DFT results

V8Ni [I4/mmm, tetragonal], (101) facet, treated as non-magnetic by r²SCAN -> surface energy 2.9 J/m²
Pt4CuAl [Cmmm, orthorhombic], (001) facet by PBEsol -> surface energy 2.2 J/m²
TiCu2 [Cmcm], (100) surface by r²SCAN -> surface energy 2.3 J/m²
β-NaFeO2-type zinc germanium dinitride, (110) facet by r2SCAN+rVV10 -> surface energy 2.0 J/m²
InGa2N3 [Cmc2_1, orthorhombic], (310) facet by r2SCAN+rVV10 -> surface energy 1.9 J/m²
BaSr2BiF4 [P4mm], (101) surface by r²SCAN -> surface energy 0.4 J/m²
Ta2Mo5 [I4/mmm, tetragonal], (101) facet, 9.4 Å slab by r²SCAN -> surface energy 3.6 J/m²
Cu3NbSeS3 [R3m, rhombohedral], (11-20) facet, terminated by a half layer of Cu2S2, with CuNbSeS beneath by r²SCAN -> surface energy 0.6 J/m²
Sr2PtGe [P2_1/m, monoclinic], (001) facet, Sr-terminated, with Pt beneath by r²SCAN -> surface energy 0.7 J/m²
SrO3 [Aea2], (010) surface by r²SCAN -> surface energy 0.6 J/m²
PdO2 [Pnnm], (110) surface by r2SCAN+rVV10 -> surface energy 1.5 J/m²
MnFeCoRh [F-43m, cubic], (111) facet by r²SCAN -> surface energy 2.4 J/m²